Simulation summary

Crystal, Symmetry, Method, Electronic band gap at the r2SCAN level without SOC [eV]
CsLi2AcBi2, P-3m1, r2SCAN meta-GGA, 1.00